Computed values

LiScAuAl (F$\bar{4}$3m, #216) by HSE06 -> unit-cell volume (Z = 4) 262.6 Å³, volume per atom 16.41 Å³
VTiSiC$_{3}$ (P3m1, #156) by MACE-MPA-0 (machine-learned potential) -> unit-cell volume 69.75 Å³, number of formula units Z 1, volume per atom 11.62 Å³
SnMoN (P4/nmm, #129) by r2SCAN+rVV10 -> volume of the conventional unit cell (Z = 2) 93.06 Å³, volume per atom 15.51 Å³
Ga$_{2}$Cu (P$\bar{3}$m1, #164) by SevenNet-0 (machine-learned potential) -> cell volume V 46.47 Å³, number of formula units Z 1, volume per atom 15.49 Å³
Cs$_{2}$InAlO$_{4}$ (I$\bar{4}$, #82) by r2SCAN -> unit cell volume 303.2 Å³, number of atoms in the cell 16
ZrOsSi (P$\bar{6}$2m, #189) by r2SCAN -> unit cell volume (Z = 3) 143.4 Å³, volume per atom 15.93 Å³
MgGe(BO$_{3}$)$_{2}$ (P$\bar{3}$1c, #163) by r2SCAN -> cell volume (Z = 2) 175.6 Å³
La$_{3}$Sn (Pm$\bar{3}$m, #221) by r2SCAN+rVV10 -> volume of the unit cell 125.8 Å³, number of atoms in the cell 4
Zr$_{3}$PtN (Cmcm, #63) by PBEsol -> unit-cell volume 333.4 Å³, number of atoms in the cell 20
NbIrCo$_{2}$ (Amm2, #38) by MACE-MPA-0 (machine-learned potential) -> volume of the conventional unit cell (16 atoms) 212.8 Å³
La$_{2}$NiGe$_{3}$ (Pmm2, #25) by r2SCAN -> unit cell volume (Z = 1) 133.8 Å³, volume per atom 22.30 Å³
Al$_{2}$TaBiO$_{8}$ (P2, #3) by r2SCAN -> unit cell volume (12 atoms) 125.2 Å³